We ran r²SCAN on ScHf2Ni4Si4 (space group Immm) and found that its elastic constant (C44) is 108 GPa, its elastic constant (C55) is 112 GPa and its elastic constant (C66) is 127 GPa.
When Pd3PtSb (space group C2/m) is calculated with r²SCAN, the resistivity times mean free path along worst axis is 20.3 ×10⁻¹⁶ Ω m².
We ran HSE on CsYGeS3 (space group P21/m) and found that its calculated band gap is 1.7 eV.
We ran GGA-PBEsol on CaPb2F6 (space group Immm) (on the lattice of SrPb2F6) and found that its lowest optical phonon at the zone centre (negative if imaginary) is 45.03 cm⁻¹, its mean electronic relative permittivity is 3.022 and its long-wavelength refractive index (mean over directions) is 1.738.